formula; space group; method; result
Rb2CaCl2I2; I4/mmm; PET-MAD-S 1.6 (machine-learned potential); lowest optical phonon at the zone centre (negative if imaginary) 32.25 cm⁻¹
Ca2PdPt; Fm-3m; r2SCAN; "electron-phonon coupling constant λ 0.099; electrons' mean free path at 300 K 32.55 nm"